We ran r²SCAN on CaZnGe (P-6m2) and found that its energy above hull is 19 meV/atom, its cohesive energy is 3.08 eV/atom, its states at Fermi level is 0.27 per eV per atom, its unenhanced Sommerfeld coefficient is 1.95 mJ/(mol K²) and its density is 4.52 g/cm³.
We ran r²SCAN+rVV10 on Nb2PTe2 (R-3m) and found that its energy above hull is 42 meV/atom, its cohesive energy is 5.16 eV/atom, its states at Fermi level is 0.41 per eV per atom, its unenhanced Sommerfeld coefficient is 4.80 mJ/(mol K²), its density is 6.77 g/cm³ and its formation energy with spin-orbit coupling is -0.734 eV/atom.